Computed values

Formula & Space group & System & Functional & Longest distance from S to its first shell of neighbours [Å] & Strain normal to the (100) plane [%] \\
\hline
Cu2ZnGeS4 & Ama2 & -0.75% biaxial strain in the (100) plane & DFT (r2SCAN) & 2.459 & 0.821 \\